DFT results

| crystal | space group | system | method | remark | result | measured |
|---|---|---|---|---|---|---|
| LaYInAl | F-43m | - | r²SCAN | - | energy above the convex hull 86 meV/atom; crystal binding energy relative to isolated atoms 4.01 eV/atom; DOS(EF) 0.40 per eV per atom; unenhanced Sommerfeld coefficient γ 3.80 mJ/(mol K²); mass density 5.64 g/cm^3 | - |
| Ca3Si2As4 | #15 | - | r²SCAN | - | S_vib(50 K) 25.2 J/(mol K); S_vib(100 K) 90.0 J/(mol K); S_vib(200 K) 202.5 J/(mol K); S_vib(298 K) 280.8 J/(mol K); S_vib(600 K) 431.1 J/(mol K); S_vib(1000 K) 543.6 J/(mol K) | - |
| wurtzite BeO | - | - | r2SCAN, harmonic | - | ω_upper/ω_lower of the lowest phonon gap (r2SCAN, 1 if none) 1.07; zero-point energy (ZPE) calculated with r2SCAN 117.2 meV/atom; lattice vibrational entropy (r2SCAN, T = 298 K) 13.4 J/(mol K) | standard entropy 3.38 cal/(mol K) (bromellite, 298 K) |
| SrRuGa2 | R-3m | - | r²SCAN | - | energy above the convex hull 58 meV/atom; crystal binding energy relative to isolated atoms 3.84 eV/atom; DOS(EF) 0.42 per eV per atom; unenhanced Sommerfeld coefficient γ 3.92 mJ/(mol K²); mass density 6.21 g/cm^3 | - |
| AuCu2Pd | #139 | - | r²SCAN | - | energy above the convex hull 0.0 meV/atom; crystal binding energy relative to isolated atoms 3.97 eV/atom; DOS(EF) 0.25 per eV per atom; unenhanced Sommerfeld coefficient γ 2.36 mJ/(mol K²); mass density 12.93 g/cm^3; formation enthalpy with spin-orbit coupling -0.149 eV/atom | - |
| Cr2In2MnS6 | #12 | - | r²SCAN | - | energy above the convex hull 120 meV/atom; crystal binding energy relative to isolated atoms 3.82 eV/atom; DOS(EF) 0.11 per eV per atom; unenhanced Sommerfeld coefficient γ 2.8 mJ/(mol K²); mass density 4.50 g/cm^3 | - |
| Co7Ir | #225 | - | PBEsol+DMFT | - | Sommerfeld coefficient 103.28 mJ/(mol K²) | - |
| Al2Ir2FeMnTi2 | #115 | - | PBEsol+DMFT | - | Sommerfeld coefficient 30.360 mJ/(mol K²) | - |
| 1T-PdSe2 | P-3m1 | - | PBEsol+DMFT | - | Sommerfeld coefficient 3.126 mJ/(mol K²) | - |
| Y2Pt3NiAl2 | P3m1 | - | PBEsol+DMFT | - | Sommerfeld coefficient 11.368 mJ/(mol K²) | - |
| CrSi2 | #123 | - | PBEsol+DMFT | not the ground state | Sommerfeld coefficient 20.715 mJ/(mol K²) | - |
| VMo2 | C2/m | (001) surface, 4.4 Å film | PBEsol+DMFT | - | Sommerfeld coefficient 13.695 mJ/(mol K²) | - |